First-principles data

La3SbO3(010) surface (#12), La3SbO3-terminated, with La3SbO3 beneath, from the bulk band edges
functional: HSE06 hybrid DFT
surface ionization energy: 2.70 eV

ScAl2CON (#166)
functional: r2SCAN meta-GGA
electrons per atom (filled shells, O 2p): 5.0
band centre from the valence band top (filled shells, O 2p): -6.69 eV
electrons per atom (filled shells, N 2p): 4.6
band centre from the valence band top (filled shells, N 2p): -5.17 eV

LaPt2B (#180)
functional: PBEsol+SOC
superconducting temperature at other mu star (0.10): 0.15 K
superconducting temperature at other mu star (0.16): 0.00 K

FeRu3Ga12 (#38), (001) biaxial strain, ε = +3.6%
functional: HSE06 hybrid DFT
lowest optical phonon at the zone centre (negative if imaginary): 63.78 cm⁻¹

CaMg2N2 (P-3m1), interstitial H, in the growth that favours it most
functional: r2SCAN with HSE06 band edges
remark: further charges may be stable
formation energy with Fermi level at valence band top (charge +1): -0.71 eV
formation energy with Fermi level at valence band top (charge -1): 4.05 eV

ZnSc2VO6 (#1)
functional: r2SCAN+U
shear modulus: 69.1 GPa
Young's modulus: 180 GPa
Poisson ratio: 0.30
density: 4.58 g/cm³
hydrostatic bulk modulus: 146 GPa
universal anisotropy index: 0.61

Sc3Mg3In2 (#47)
functional: r2SCAN meta-GGA
magnetic moment: 0.11 μB/atom

Ba11InSb9 (Iba2)
functional: r2SCAN+rVV10
electron effective mass: 1.90 m_e